Computed values

Calculations on monoclinic Zn2MgK2Se4 [C2/m] with r2SCAN+SOC yield a valence spin splitting of 0.00 meV, a valence spin splitting coefficient α of 0.00 eV Å, a conduction spin splitting of 0.00 meV and a conduction spin splitting coefficient α of 0.00 eV Å.
Calculations on triclinic C19H14IN [P-1] with r2SCAN+SOC yield a valence spin splitting of 0.00 meV, a valence spin splitting coefficient α of 0.00 eV Å, a conduction spin splitting of 0.00 meV and a conduction spin splitting coefficient α of 0.00 eV Å.